crystal & symmetry & theory & result \\
\hline
Sr2ZnO2IBr & I4mm, #107 & r²SCAN+rVV10 & per-atom electron population of the occupied Br(4p) states 5.7; centre of gravity of the occupied Br 4p states with respect to the top of the valence band -3.59 eV \\
Ca6As2NS & P21/c & r²SCAN & per-atom electron population of the occupied S(3p) states 5.4; band center ε_3p − EF of occupied S states -4.65 eV \\
Cs2GaF5 & P4/mmm, #123 & r²SCAN & per-atom electron population of the occupied F(2p) states 5.7; centre of gravity of the occupied F 2p states with respect to the top of the valence band -1.08 eV \\
Ba2Pt6GeSb & R-3m, #166 & r²SCAN & per-atom electron population of the occupied Ge(4p) states 2.9; band center ε_4p − EF of occupied Ge states -4.29 eV; per-atom electron population of the occupied Sb(5s) states 1.5; band center ε_5s − EF of occupied Sb states -11.05 eV; per-atom electron population of the occupied Sb(5p) states 3.7; band center ε_5p − EF of occupied Sb states -4.47 eV \\
Cs3CdGe2Br9 & P-3m1 & r²SCAN+rVV10 & per-atom electron population of the occupied Ge(4p) states 1.7; per-atom electron population of the occupied Br(4p) states 5.5; centre of gravity of the occupied Br 4p states with respect to the top of the valence band -2.28 eV \\
RbK2GaSb2 & Ibam, #72 & r²SCAN+rVV10 & per-atom electron population of the occupied Ga(4p) states 2.1; per-atom electron population of the occupied Sb(5s) states 1.6; centre of gravity of the occupied Sb 5s states with respect to the top of the valence band -8.18 eV; per-atom electron population of the occupied Sb(5p) states 4.2; centre of gravity of the occupied Sb 5p states with respect to the top of the valence band -1.19 eV \\
TiNi2Ga5 & I4/mmm, #139 & r²SCAN & per-atom electron population of the occupied Ga(4p) states 2.2; band center ε_4p − EF of occupied Ga states -4.51 eV \\
Na3Bi2ScSe6 & C2/m & r²SCAN+rVV10 & per-atom electron population of the occupied Bi(6s) states 2.0; centre of gravity of the occupied Bi 6s states with respect to the top of the valence band -10.03 eV; per-atom electron population of the occupied Bi(6p) states 2.2; per-atom electron population of the occupied Sc(3d) states 1.6; per-atom electron population of the occupied Se(4p) states 4.9; centre of gravity of the occupied Se 4p states with respect to the top of the valence band -2.04 eV \\
Fe3CoAs8 & P2/m, #10 & r²SCAN & per-atom electron population of the occupied Fe(3d) states 7.0; band center ε_3d − EF of occupied Fe states -2.04 eV; per-atom electron population of the occupied Co(3d) states 7.9; band center ε_3d − EF of occupied Co states -2.46 eV; per-atom electron population of the occupied As(4s) states 1.7; band center ε_4s − EF of occupied As states -11.37 eV \\
anapaite (Ca2Fe(PO4)2·4H2O) & - & r²SCAN+U & per-atom electron population of the occupied Fe(3d) states 6.2; centre of gravity of the occupied Fe 3d states with respect to the top of the valence band -2.98 eV; per-atom electron population of the occupied H(1s) states 0.4; centre of gravity of the occupied H 1s states with respect to the top of the valence band -8.47 eV; per-atom electron population of the occupied P(3p) states 1.0; centre of gravity of the occupied P 3p states with respect to the top of the valence band -6.16 eV \\
BaIr2P2 & P3221, #154 & r²SCAN & per-atom electron population of the occupied Ba(5p) states 6.0; centre of gravity of the occupied Ba 5p states with respect to the top of the valence band -13.01 eV; per-atom electron population of the occupied Ir(5d) states 8.0; centre of gravity of the occupied Ir 5d states with respect to the top of the valence band -3.37 eV; per-atom electron population of the occupied P(3p) states 3.7; centre of gravity of the occupied P 3p states with respect to the top of the valence band -4.61 eV \\
CaAu4Al3 & P4/mmm, #123 & r²SCAN & per-atom electron population of the occupied Au(5d) states 9.6; band center ε_5d − EF of occupied Au states -5.23 eV; per-atom electron population of the occupied Al(3p) states 2.5; band center ε_3p − EF of occupied Al states -3.45 eV \\
Ni3Zn4 & R-3m & r²SCAN & per-atom electron population of the occupied Ni(3d) states 9.1; band center ε_3d − EF of occupied Ni states -1.70 eV; per-atom electron population of the occupied Zn(3d) states 10; band center ε_3d − EF of occupied Zn states -7.26 eV \\
Ti6O & P-31c, #163 & r²SCAN & per-atom electron population of the occupied Ti(3d) states 2.9; band center ε_3d − EF of occupied Ti states -1.39 eV; per-atom electron population of the occupied O(2p) states 4.9; band center ε_2p − EF of occupied O states -7.52 eV \\
TlBa2LaCu2O7 & Pmm2, #25 & r²SCAN+U & per-atom electron population of the occupied O(2p) states 5.1; centre of gravity of the occupied O 2p states with respect to the top of the valence band -1.84 eV \\
Zr2ON2 & P1, #1 & r²SCAN & per-atom electron population of the occupied Zr(4d) states 1.9; centre of gravity of the occupied Zr 4d states with respect to the top of the valence band -3.21 eV; per-atom electron population of the occupied O(2p) states 4.9; centre of gravity of the occupied O 2p states with respect to the top of the valence band -4.01 eV; per-atom electron population of the occupied N(2p) states 4.2; centre of gravity of the occupied N 2p states with respect to the top of the valence band -2.10 eV \\
KNaPdTe2 & Cmc21, #36 & r²SCAN+rVV10 & per-atom electron population of the occupied Te(5p) states 4.7; centre of gravity of the occupied Te 5p states with respect to the top of the valence band -2.06 eV \\
Ti3Co2Zn & P4/mmm, #123 & r²SCAN & per-atom electron population of the occupied Ti(3d) states 3.0; band center ε_3d − EF of occupied Ti states -1.90 eV; per-atom electron population of the occupied Co(3d) states 7.8; band center ε_3d − EF of occupied Co states -2.55 eV; per-atom electron population of the occupied Zn(3d) states 9.9; band center ε_3d − EF of occupied Zn states -7.26 eV \\
Co3Ni7 & C2/m & r²SCAN & per-atom electron population of the occupied Co(3d) states 7.7; band center ε_3d − EF of occupied Co states -3.05 eV; per-atom electron population of the occupied Ni(3d) states 8.8; band center ε_3d − EF of occupied Ni states -2.47 eV \\
MgZr5Ru6 & Immm, #71 & r²SCAN & per-atom electron population of the occupied Zr(4d) states 2.9; band center ε_4d − EF of occupied Zr states -2.56 eV; per-atom electron population of the occupied Ru(4d) states 7.5; band center ε_4d − EF of occupied Ru states -2.23 eV \\
RbAcVS4 & P21/m, #11 & r²SCAN+rVV10 & per-atom electron population of the occupied Rb(4p) states 6.0; centre of gravity of the occupied Rb 4p states with respect to the top of the valence band -11.30 eV; per-atom electron population of the occupied Ac(6d) states 1.8; per-atom electron population of the occupied Ac(5f) states 0.4; centre of gravity of the occupied Ac 5f states with respect to the top of the valence band -3.07 eV; per-atom electron population of the occupied V(3d) states 3.7 \\
GeAs2O4 & P21/c, #14 & r²SCAN & per-atom electron population of the occupied As(4p) states 1.7; centre of gravity of the occupied As 4p states with respect to the top of the valence band -4.50 eV; per-atom electron population of the occupied O(2p) states 4.9; centre of gravity of the occupied O 2p states with respect to the top of the valence band -4.12 eV \\
TiTaPt2 & Cmmm & r²SCAN & per-atom electron population of the occupied Ti(3d) states 2.9; band center ε_3d − EF of occupied Ti states -2.08 eV; per-atom electron population of the occupied Ta(5d) states 4.0; band center ε_5d − EF of occupied Ta states -2.83 eV; per-atom electron population of the occupied Pt(5d) states 8.8; band center ε_5d − EF of occupied Pt states -4.33 eV \\
Y3Fe2Co7 & R-3m, #166 & r²SCAN & per-atom electron population of the occupied Y(4d) states 2.4; band center ε_4d − EF of occupied Y states -2.51 eV; per-atom electron population of the occupied Fe(3d) states 6.7; band center ε_3d − EF of occupied Fe states -3.03 eV; per-atom electron population of the occupied Co(3d) states 7.8; band center ε_3d − EF of occupied Co states -2.47 eV \\